Computed values

compound & space group & method & result \\
\hline
BClN$_2$Sr$_2$ & Pnma, #62 & DFT-r2SCAN & unit-cell volume 479.0 Å³; number of formula units Z 4 \\
In$_3$Mg & Cmmm, #65 & DFT-PBEsol & unit cell volume (Z = 2) 191.7 Å³ \\
S$_2$Sn & Pa$\bar{3}$, #205 & SevenNet-0+D3(BJ) (machine-learned potential) & volume of the unit cell 256.0 Å³; number of formula units Z 4 \\
Al$_3$In$_2$N$_5$ & R3m, #160 & DFT-r2SCAN & unit-cell volume (hexagonal axes) 372.5 Å³; number of formula units Z 3 \\
rock-salt CaSe & - & DFT-r2SCAN & cell volume V (Z = 4) 209.0 Å³ \\
C17H18O3 & Cc & r2SCAN+rVV10 & cell volume (152 atoms) 1309 Å³ \\
GaO$_8$V$_2$Y & I$\bar{4}$, #82 & AM05 & cell volume 258.8 Å³; number of formula units Z 2 \\
rock-salt InN & Fm$\bar{3}$m, #225 & GFN1-xTB (tight binding) & unit cell volume (8 atoms) 114.7 Å³ \\
Ga$_2$GeMgO$_6$ & R3, #146 & r2SCAN+rVV10 & conventional cell volume (hexagonal axes, 30 atoms) 286.2 Å³; volume per atom 9.540 Å³ \\
CuAu-I ordered As$_2$GaIn & - & DFT-PBE & unit-cell volume 106.3 Å³; number of formula units Z 1; volume per atom 26.58 Å³ \\
Cu2HgSnTe4 & I-42m & HISS & cell volume (Z = 2) 480.5 Å³ \\
CN & Pnnm, #58 & DFT-PBEsol & unit cell volume (8 atoms) 49.11 Å³ \\
C$_7$H$_3$ClN$_2$O$_2$ & P$\bar{1}$, #2 & PET-MAD-S 1.6+D3(BJ) (machine-learned potential) & unit cell volume (Z = 2) 373.9 Å³ \\
α-AlNaO$_2$ & - & DFT-PBEsol & cell volume V (hexagonal axes) 113.8 Å³; number of atoms in the cell 12 \\
MoSe$_4$W & P$\bar{6}$m2, #187 & DFT (LDA) & volume of the unit cell 116.4 Å³; number of formula units Z 1 \\
AlBBaO$_4$ & P2$_1$2$_1$2$_1$, #19 & DFT-r2SCAN & cell volume (Z = 4) 411.3 Å³ \\